Calculations on Ca$_3$Si$_9$B$_{36}$C in R3m with DFT (r2SCAN) yield a vibrational entropy S$_{vib}$ at T = 50 K of 5 J/(mol K), a vibrational entropy S$_{vib}$ at T = 100 K of 49 J/(mol K), a vibrational entropy S$_{vib}$ at T = 200 K of 211 J/(mol K), a vibrational entropy S$_{vib}$ at T = 298 K of 416 J/(mol K), a vibrational entropy S$_{vib}$ at T = 600 K of 1004 J/(mol K) and a vibrational entropy S$_{vib}$ at T = 1000 K of 1558 J/(mol K).

With DFT (r2SCAN), we obtain for potassium lead oxide (KPb$_4$O$_8$) in Cm a distance to the convex hull of 20 meV/atom, a cohesion energy of 3.78 eV per atom, a total DOS at the Fermi energy of 0.11 per eV per atom, an unrenormalised electronic heat capacity coefficient of 3.4 mJ/(mol K²), a ρ of 7.79 g/cc and a DFT+SOC formation energy of -1.022 eV per atom.

Calculations on lead cerium palladium sulfide (PbCePdS$_3$) in P2$_1$/m with DFT (r2SCAN) yield a distance to the convex hull of 89 meV/atom, a cohesion energy of 4.54 eV per atom, a total DOS at the Fermi energy of 0.43 per eV per atom, an unrenormalised electronic heat capacity coefficient of 6.12 mJ/(mol K²), a ρ of 6.15 g/cc and a DFT+SOC formation energy of -1.204 eV per atom.

Calculations on amorphous La33Ta29Ti20Ge18 oxide with r2SCAN+rVV10 (remark: a learned potential made the glass) yield a phonon entropy S$_{ph}$ (T = 300 K) of 2.54 k_B per atom and a ZPVE of 68.0 meV/atom.

Calculations on a-C$_{40}$Si$_{38}$N$_{22}$ (density 2.234 g/cm³) with r2SCAN+rVV10 (remark: a learned potential made the glass) yield a phonon entropy S$_{ph}$ (T = 300 K) of 1.34 k_B per atom and a ZPVE of 108 meV/atom.

With PET-OMAD-S (machine-learned potential), we obtain for Pb2SrS3 in P-3m1 a lowest zone-centre optic mode frequency (negative when imaginary) of 42.13 cm-1, a mean linear expansion coefficient α at room temperature of 19.18 ×10⁻⁶ K⁻¹, a CTE perpendicular to c at room temperature of 19.65 ×10⁻⁶ K⁻¹, a linear thermal expansion coefficient parallel to the c axis at room temperature of 18.22 ×10⁻⁶ K⁻¹, a Gruneisen gamma at room temperature of 1.992 and a constant-pressure heat capacity (Cp) at room temperature of 149.28 J/(mol K).

Calculations on YNiP in P63/mmc with PBEsol+DMFT yield a γ of 3.786 mJ/(mol K²).

With r2SCAN+U, we obtain for cerium uranium oxide (Ce$_4$UO$_{10}$) in I4/m a distance to the convex hull of 7 meV/atom, a total DOS at the Fermi energy of 0.51 per eV per atom, an unrenormalised electronic heat capacity coefficient of 18.0 mJ/(mol K²), a ρ of 7.86 g/cc and a density of states at the Fermi energy including spin-orbit interaction of 0.56 per eV per atom.